First-principles data

[PET-MAD, quasi-harmonic to first order (on a structure that the potential relaxed and DFT didn't)] LaTcPO in P4/nmm: orientationally averaged coefficient of linear thermal expansion α at 300 K from a machine-learned interatomic potential = 5.8 ppm/K, mean α_L (ML potential, 300–1000 K) = 6.2 ppm/K, average Grüneisen parameter at 300 K from a machine-learning potential = 0.79, α_a(300 K) from a machine-learned interatomic potential = 5.9 ppm/K, coefficient of thermal expansion in the b direction at 300 K calculated with a machine learning interatomic potential = 5.9 ppm/K, axial thermal expansivity (1/c)(dc/dT) at 300 K from an ML potential = 5.5 ppm/K